Computed values

| Compound | Space group | Functional | Energy above the hull (EAH) [meV atom⁻¹] | Energy of cohesion [eV atom⁻¹] | DOS at EF [per eV per atom] | γ_bare [mJ/(mol K²)] | D_calc [g/cm³] |
|---|---|---|---|---|---|---|---|
| ZnCr4Se8 | F-43m | DFT (r2SCAN) | 22 | 3.51 | 0.14 | 4.4 | 5.45 |